{"compound": "amorphous silicon-carbon-oxygen (9 at.% Si, 84 at.% C and 7 at.% O, density 2.307 g/cm³)", "method": "r²SCAN+rVV10", "remark": "a learned potential made the glass; this method failed its lab check; its conductivities tend to be low", "Allen-Feldman thermal conductivity at 600 K [W/(m·K)]": 2.10}